Calculated properties

Crystal, Space group, System, Functional, Result
amorphous As8Se64Te28, -, -, r2SCAN+rVV10, ρ 4.762 g cm⁻³; tensile modulus 14.352 GPa; mean coordination number (MCN) 2.160; mean nearest-neighbour bond distance 2.513 angstrom
triclinic Sm3BO3S3, No. 2, at 300 K, r2SCAN, third-order force as a percentage of the second-order force for classical thermal displacements 14; % of heat-carrying phonon scattering from 4ph processes 8; percentage of κ_lat carried by phonon coherences 8
MgF2, Pbcn, interstitial Li, DD-RSH-CAM, (+/0) level relative to the valence band maximum 14.10 eV; (+/0) level's depth below the conduction band minimum 0.25 eV
Na2In, C2221, -, r2SCAN, DOS at the Fermi level 0.076 per eV per atom